Simulation summary

Q: What does r2SCAN, harmonic give for TaV2C in No. 63?
A: The band-edge frequency ratio f_upper/f_lower of the first phononic bandgap calculated with r2SCAN (1 if no gap exists) is 1.02, the vibrational zero-point energy at the r²SCAN level is 58.4 meV per atom and the DFT (r2SCAN) vibrational entropy at T = 298 K is 80.8 J/(mol K).

Experimentally, BaO (Fm-3m) has a standard entropy of 72 J/(mol K) (298.15 K).
Task: estimate the PET-OMAD-S (machine-learned potential) result for baria (BaO) in No. 194.
Answer: standard entropy at 298.15 K 69.34 J/(mol K)